Q: What does r2SCAN+rVV10 give for Rb₂Ag₂ZrSe₄ (C222)?
A: The average Bader charge of Rb is 0.82 e, the average Bader charge of Ag is 0.18 e, the average Bader charge of Zr is 1.85 e and the average Bader charge of Se is -0.96 e.

Task: estimate the r2SCAN+rVV10 result for SrSn₂Br₆·5H₂O (C2/c).
Answer: average Bader charge of Sr 1.70 e, average Bader charge of Sn 1.19 e, average Bader charge of O -1.23 e, average Bader charge of H 0.60 e and average Bader charge of Br -0.65 e

Q: What does DFT (r2SCAN) give for CaAl4Si2O10(OH)2 (Cc)?
A: The average Bader charge of Ca is 1.69 e, the average Bader charge of Al is 2.58 e, the average Bader charge of H is 0.59 e, the average Bader charge of Si is 3.32 e and the average Bader charge of O is -1.65 e.

Task: estimate the DFT (r2SCAN) result for CaCuZnAl (R3m).
Answer: average Bader charge of Ca 1.40 e, average Bader charge of Cu -1.47 e, average Bader charge of Zn -0.93 e and average Bader charge of Al 1.00 e

Q: What does DFT (r2SCAN) give for Ni₂FeS₄ (Imma)?
A: The average Bader charge of Ni is 0.63 e, the average Bader charge of Fe is 0.97 e and the average Bader charge of S is -0.56 e.

Task: estimate the DFT (r2SCAN) result for Rb2PbBe2F8 (R-3m).
Answer: average Bader charge of Rb 0.91 e, average Bader charge of Pb 1.66 e, average Bader charge of Be 1.78 e and average Bader charge of F -0.88 e

Task: estimate the DFT (r2SCAN) result for Ni₂N (P4/mmm).
Answer: average Bader charge of Ni 0.60 e and average Bader charge of N -1.21 e

Task: estimate the DFT (r2SCAN) result for La₅Sc₄Ge₄ (I4/m).
Answer: average Bader charge of La 1.05 e, average Bader charge of Sc 1.00 e and average Bader charge of Ge -2.19 e

Task: estimate the DFT (r2SCAN) result for Nb₆Zn₆N (Fd3̄m).
Answer: average Bader charge of Nb 0.74 e, average Bader charge of Zn -0.44 e and average Bader charge of N -1.77 e

Task: estimate the r2SCAN+rVV10 result for RbTlGa₂I₄ (P2/m).
Answer: average Bader charge of Rb 0.80 e, average Bader charge of Tl 0.58 e, average Bader charge of Ga 0.57 e and average Bader charge of I -0.63 e

Task: estimate the DFT (r2SCAN) result for TiMnPt₆ (P6₃/mmc).
Answer: average Bader charge of Ti 1.69 e, average Bader charge of Mn 1.13 e and average Bader charge of Pt -0.47 e

Task: estimate the r2SCAN+U+rVV10 result for V₂WBr₁₂ (C2/m).
Answer: average Bader charge of V 1.62 e, average Bader charge of W 2.12 e and average Bader charge of Br -0.45 e